DFT results

| Crystal | Symmetry | System | Functional | Remark | Result |
|---|---|---|---|---|---|
| Hf3Ir2Ga3 | P-62m | - | r2SCAN | - | interband part of Im ε(ω) at a photon energy of 3 eV 16; interband part of Im ε(ω) at a photon energy of 5 eV 12 |
| Zr₄Fe₂Pd₂Bi₃Sb | C2, monoclinic | - | PBEsol | - | atomic volume 20.4 Å3/atom |
| indium tungsten oxide In₆WO₁₂ | R3̄, rhombohedral | W_In | HSE06 | further charges may be stable | zero-phonon transition energy for hole capture by the q = +2 defect 2.94 eV; E_rel (h⁺ capture at q = +2) 1.06 eV; ⟨ħω⟩ (h⁺ capture, initial q = +2) 65 meV; classical barrier for nonradiative hole capture in charge state +2 0.82 eV; emission peak energy for radiative hole capture in charge state +2 1.87 eV; emission FWHM at 300 K for hole capture in charge state +2 0.67 eV |
| Ti₃NiIr₂GaAl₂ | Amm2, orthorhombic | - | r2SCAN | - | heat of formation -0.84 eV/atom |
| Bi₂Te₂O₇ | C2/m, monoclinic | n-type conduction | r2SCAN + spin-orbit coupling | - | maximum S²σ/τ at 300 K 15 ×10¹⁰ W/(m K² s); maximum S²σ/τ at 600 K 33 ×10¹⁰ W/(m K² s); maximum S²σ/τ at 900 K 45 ×10¹⁰ W/(m K² s) |
| Ho2Mo2C3 | C2/m | - | r2SCAN + spin-orbit coupling | The undoped crystal's own electrons and holes change the coefficient by 10 μV/K or more up to 10²¹ per cm³ at 300 K, up to 10²¹ at 600 K and up to 10²¹ at 900 K, and the second set's often at heavier doping and lower temperature too. Those values, of which some even have their sign reversed, hang on the overlap, and on giving electrons and holes the same relaxation time. r2SCAN can close a real gap | intrinsic electrical conductivity in the most conductive direction divided by the relaxation time at 300 K 230 ×10¹⁸ per Ω m s; intrinsic electrical conductivity in the most conductive direction divided by the relaxation time at 600 K 240 ×10¹⁸ per Ω m s; intrinsic electrical conductivity in the most conductive direction divided by the relaxation time at 900 K 250 ×10¹⁸ per Ω m s; second-largest eigenvalue of the σ/τ tensor at zero doping and 300 K 170 ×10¹⁸ per Ω m s; second-largest eigenvalue of the σ/τ tensor at zero doping and 600 K 170 ×10¹⁸ per Ω m s; second-largest eigenvalue of the σ/τ tensor at zero doping and 900 K 170 ×10¹⁸ per Ω m s |
| CaB₂S₄ | Cccm, orthorhombic | evaluated at temperature T = 600 K | r2SCAN | - | frequency ω at which the normalized cumulative κL of 100 nm grains reaches 50% 140 cm-1; frequency ω at which the normalized cumulative κL of 100 nm grains reaches 90% 297 cm-1 |
| HfNbAsP | P63mc | on the lattice of HfZrAsP | r2SCAN | - | average nearest-neighbor distance 2.604 Å; average distance from the Nb site to its 6 nearest neighbors 2.664 Å |
| intermetallic Co₃Pd₅ | P4/mmm, tetragonal | - | r2SCAN + spin-orbit coupling | - | spin part of the magnetisation 0.84 T |
| CdH₂SeBr₂ | Cmc2₁, orthorhombic | - | r2SCAN+rVV10 | - | n(Cd 4d) per atom summed over filled states 10; mean energy of the filled cadmium 4d states measured from the valence band edge -7.25 eV; n(H 1s) per atom summed over filled states 0.6; mean energy of the filled hydrogen 1s states measured from the valence band edge -4.67 eV; n(Se 4p) per atom summed over filled states 4.3; mean energy of the filled selenium 4p states measured from the valence band edge -3.01 eV |
| YPa2C3 | I4/mmm | - | r2SCAN | - | atomic volume 16.5 Å3/atom |
| ordered Sn₀.₂₅Ge₀.₁₈₇₅Si₀.₅₆₂₅ | Pm, monoclinic | Al_Sn (next to 2 Si and 2 Sn), 1/8 substitution | PET-OMat-S (machine-learned potential) | - | substitution energy -0.05 eV |